* ZrSe2S (space group P2_1/m, monoclinic): r2SCAN+rVV10 formation energy from the elements -1.29 eV atom⁻¹
* FeGeO3 (space group P2/m): r2SCAN+U formation energy from the elements -1.71 eV atom⁻¹
* HoTe3 (holmium tritelluride) (space group Cmcm, orthorhombic): r2SCAN+rVV10 formation energy from the elements -1.06 eV atom⁻¹
* spinel ZnCr2S4 (space group Fd-3m): revTPSS formation energy from the elements -0.78 eV atom⁻¹